Simulation summary

rhombohedral SrSnF₆ (R-3) / DFT (r2SCAN) / energy above hull 16 meV/atom / cohesive energy 4.61 eV/atom / density 3.33 g/cm³ / formation energy with spin-orbit coupling -3.316 eV/atom
monoclinic LaEuAl₃O₇ (P2₁) / DFT (r2SCAN) / energy above hull 0.0 meV/atom / cohesive energy 6.49 eV/atom / density 4.94 g/cm³
orthorhombic CsLaTiS₄ (P2₁2₁2₁) / r²SCAN+rVV10 / energy above hull 4 meV/atom / cohesive energy 5.12 eV/atom / density 3.58 g/cm³
triclinic C₁₃H₈Cl₂N₆O₂ (P-1) / r²SCAN+rVV10 / energy above hull 430 meV/atom / cohesive energy 5.02 eV/atom / density 1.72 g/cm³